Simulation summary

We ran Stillinger-Weber (force field) on hexagonal CdSe and found that its unit cell volume (Z = 2) is 110.7 Å³.
We ran r2SCAN on IrMgSn (space group F-43m, cubic) and found that its unit cell volume is 242.5 Å³ and its number of formula units Z is 4.
We ran HSE06 on AuSc2Zn (space group Fm-3m, cubic) and found that its unit cell volume is 307.2 Å³ and its number of atoms in the cell is 16.
We ran PBE on CaCrO4 (space group I41/amd) and found that its unit cell volume (24 atoms) is 339.1 Å³.
When La2Al4O9 (space group Pbam) is calculated with HSE06, the unit cell volume is 363.3 Å³, the number of formula units Z is 2 and the volume per atom is 12.11 Å³.
When FeSbTi (space group F-43m, cubic) is calculated with MACE-MPA-0 (machine-learned potential), the unit cell volume is 209.1 Å³, the number of atoms in the cell is 12 and the volume per atom is 17.42 Å³.
We ran MACE-MPA-0+D3(BJ) (machine-learned potential) on Hf3S4Se2 (space group Cm, monoclinic) and found that its unit cell volume is 402.2 Å³ and its number of formula units Z is 2.
When B2GaN2P (space group I-4m2, tetragonal) is calculated with PBEsol+D3, the unit cell volume is 115.1 Å³ and the number of atoms in the cell is 12.
We ran r2SCAN on SbSc2Se (space group Pnma, orthorhombic) and found that its unit cell volume is 374.3 Å³ and its number of atoms in the cell is 16.
When Cu2HO3SSeY2 (space group P-3m1, trigonal) is calculated with r2SCAN+D4, the unit cell volume is 301.8 Å³ and the number of atoms in the cell is 20.
We ran HSE06 on Ag4Al2BeO12Si3 (space group P-42c, tetragonal) and found that its unit cell volume (44 atoms) is 744.5 Å³.
When Al3As2GaSb2 (space group Cmm2, orthorhombic) is calculated with PET-MAD-S 1.6 (machine-learned potential), the unit cell volume is 416.5 Å³ and the number of formula units Z is 2.